DFT results

Calculations on In$_2$TeSe$_4$ [No. 12] with r2SCAN+rVV10 yield a magnetic moment per formula unit of 0.00 μB.

With r2SCAN meta-GGA, we obtain for ThPdAl [No. 189] a magnetic moment per formula unit of 0.00 μB.

With r2SCAN meta-GGA, we obtain for ReMn$_6$Ir$_6$ [No. 71] a magnetic moment per formula unit of 0.00 μB.

With HSEsol, we obtain for K$_2$BaBr$_4$ [No. 122] a magnetic moment per formula unit of 0.00 μB.

Calculations on K$_3$Sr$_5$Ge$_4$Ta$_4$O$_{24}$ [No. 166] with r2SCAN meta-GGA yield a magnetic moment per formula unit of 0.00 μB.

Calculations on kotoite (Mg$_3$(BO$_3$)$_2$) with r2SCAN+rVV10 yield a magnetic moment per formula unit of 0.00 μB.

Calculations on In$_4$SnSe$_8$ [No. 82] with r2SCAN+rVV10 yield a magnetic moment per formula unit of 0.00 μB.

Calculations on LuBi$_2$O$_4$Cl [No. 123] with DFT (PBE) yield a magnetic moment per formula unit of 0.00 μB.

Calculations on CrCo$_4$Ga$_3$ [No. 123] with OFR2 (remark: other calculations of this phase find no net moment) yield a magnetic moment per formula unit of 3.82 μB.

Calculations on Li3Sc(BO3)2 [P21/c] with r2SCAN meta-GGA yield a magnetic moment per formula unit of 0.00 μB.

With HLE17, we obtain for NpAu$_2$Ge$_2$ [No. 139] (remark: not the ground state; doubtful: the cells may be in different spin or electronic states, so their differences needn't come from the stated change) a magnetic moment per formula unit of 4.71 μB.

Calculations on NdPbPd6 [P4/mmm, no. 123] with r2SCAN meta-GGA (remark: 4f moments left out) yield a magnetic moment per formula unit of 0.00 μB.

Calculations on shandite-type Rh$_3$Pb$_2$Se$_2$ with r2SCAN meta-GGA yield a magnetic moment per formula unit of 0.00 μB.

Calculations on ZrTiVTe6 [Cm] with rVV10 (remark: not the ground state) yield a magnetic moment per formula unit of 1.67 μB.

Calculations on AgI [No. 113] with r2SCAN+rVV10 yield a magnetic moment per formula unit of 0.00 μB.

Calculations on CaAlSiH [No. 156] with r2SCAN meta-GGA yield a magnetic moment per formula unit of 0.00 μB.

Calculations on TiSnO$_3$ [No. 160] with HSE06 hybrid DFT yield a magnetic moment per formula unit of 0.00 μB.

Calculations on LiFeSb2O7 [C2] with r2SCAN meta-GGA yield a magnetic moment per formula unit of 0.00 μB.

Calculations on TlInS$_2$-III with r2SCAN meta-GGA yield a magnetic moment per formula unit of 0.00 μB.

Calculations on Cu$_2$SiO$_4$ [No. 121] with r2SCAN meta-GGA (remark: not the ground state) yield a magnetic moment per formula unit of 2.00 μB.

With r2SCAN+rVV10, we obtain for La$_3$SbSe$_3$ [No. 5] a magnetic moment per formula unit of 0.00 μB.

Calculations on MnHfMoO$_7$ [No. 147] with r2SCAN+U+rVV10 (remark: the magnetic order is undecided) yield a magnetic moment per formula unit of 3.0 μB.

Calculations on LaTiO$_2$N [No. 24] with HSE06 hybrid DFT yield a magnetic moment per formula unit of 0.00 μB.

With r2SCAN meta-GGA, we obtain for PuIn2Sb [P4/mmm] a magnetic moment per formula unit of 0.00 μB.